Simulation summary

compound & symmetry & method & square of the largest thickness-shear coupling factor k [%] & highest transverse thin-film piezoelectric coefficient e31,f [C/m²] & maximum piezoelectric energy-harvesting figure of merit (FOM) [GPa] \\
\hline
Sr3ZrV2O9 & C2 & r2SCAN+U and HSE06 & 8.0 & 1.94 & 6.3 \\
MgCdS2 & I-42d & r²SCAN & 4.7 & 0.32 & 1.5 \\